* rhombohedral YPd4In2Ga (#166): r²SCAN conventional cell volume (hexagonal axes) 427.4 Å³, number of formula units Z 3, volume per atom 17.81 Å³
* tetragonal Ag12SiGeS2O16 (#119): GGA-PBEsol unit cell volume 857.7 Å³, number of formula units Z 2
* SmAlO3 (Pnma): RPBE cell volume V (Z = 4) 220.8 Å³
* SiGe (P3m1): GGA-PBEsol unit-cell volume (8 atoms) 171.4 Å³, volume per atom 21.42 Å³
* W2Mo8AlNi (P-1): r2SCAN+rVV10 volume of the conventional unit cell 181.6 Å³, number of atoms in the cell 12
* orthorhombic Zr2MgAl (#65): PET-OMAD-S (machine-learned potential) volume of the unit cell 159.2 Å³, number of formula units Z 2, volume per atom 19.90 Å³
* rhombohedral Pb2TeBr2 (#166): r2SCAN+rVV10+SOC unit cell volume (hexagonal axes) 519.9 Å³, number of formula units Z 3
* cubic Pb4Te3S (#221): r2SCAN+rVV10 conventional cell volume (8 atoms) 259.4 Å³, volume per atom 32.43 Å³